We ran optPBE-vdW on 1T-stannic selenide (No. 164) and found that its volume of the unit cell is 83.46 Å³ and its number of atoms in the cell is 3.

When PdNbO$_{4}$ (No. 7) is calculated with r²SCAN, the cell volume V (Z = 8) is 552.0 Å³.